* CoW5Ta6 [Immm]: DFT-r2SCAN unit-cell volume 393.7 Å³, number of formula units Z 2
* BaGa2GeTe5 [P21]: DFT-r2SCAN unit-cell volume 1257 Å³, number of formula units Z 4
* W2VMoSi8 [P-1]: PET-OMAD-S (machine-learned potential) unit-cell volume 157.7 Å³, number of atoms in the cell 12
* TaNbAu3 [Cmcm]: DFT-PBEsol unit-cell volume (20 atoms) 340.1 Å³, volume per atom 17.01 Å³
* Al4RhSrSi2 [P4/mmm]: mBEEF unit-cell volume 145.1 Å³, number of formula units Z 1
* CdZnZr4Mg4 [Cmmm]: DFT-r2SCAN unit-cell volume 425.2 Å³, number of atoms in the cell 20
* delafossite CuYO2 [R-3m]: DFT-r2SCAN unit-cell volume (hexagonal axes) 184.2 Å³, number of formula units Z 3
* MgSr3O [Pm-3m]: DFT-PBEsol unit-cell volume 143.7 Å³, number of atoms in the cell 5
* SnSi3 [P-4m2]: MS0 unit-cell volume (4 atoms) 93.56 Å³
* HfAl2BaO6 [R32]: SevenNet-l3i5 (machine-learned potential) unit-cell volume (hexagonal axes, Z = 3) 332.0 Å³
* In2RuZr6 [P-62m]: BLYP unit-cell volume (9 atoms) 206.8 Å³
* Cd4SSe3 [Pm]: DFT-PBEsol unit-cell volume 217.9 Å³, number of formula units Z 1
* AgWTa2P2S2 [P-6m2]: DFT-PBEsol unit-cell volume (8 atoms) 132.6 Å³, volume per atom 16.57 Å³
* La2YAlO6 [R-3]: CHGNet 0.3.0 (machine-learned potential) unit-cell volume (hexagonal axes) 400.1 Å³, number of atoms in the cell 30
* Ru3AlSc4 [Im-3m]: DFT-r2SCAN unit-cell volume (16 atoms) 271.2 Å³, volume per atom 16.95 Å³
* AlTa2B [P6_3/mmc]: PET-OMat-S (machine-learned potential) unit-cell volume (8 atoms) 122.2 Å³
* Al4Au3Co [P-3m1]: DFT-PBEsol unit-cell volume (8 atoms) 135.1 Å³
* Cd(OH)Br [P3m1]: r2SCAN+rVV10 unit-cell volume 63.92 Å³, number of formula units Z 1, volume per atom 15.98 Å³
* InCd2Pd9 [P-3m1]: DFT-r2SCAN unit-cell volume 190.8 Å³, number of formula units Z 1
* RhNiMg4 [P4/mmm]: DFT-r2SCAN unit-cell volume (6 atoms) 100.4 Å³, volume per atom 16.74 Å³
* In2Ag5NaGe2O10 [C2/m]: DFT-r2SCAN unit-cell volume 528.4 Å³, number of formula units Z 2
* GaMoAs [I4mm]: DFT-PBEsol unit-cell volume 89.59 Å³, number of atoms in the cell 6, volume per atom 14.93 Å³
* NiMgGe [P4/nmm]: DFT-r2SCAN unit-cell volume (Z = 2) 93.39 Å³
* orthorhombic GaLuO3: DFT-r2SCAN unit-cell volume 213.2 Å³, number of atoms in the cell 20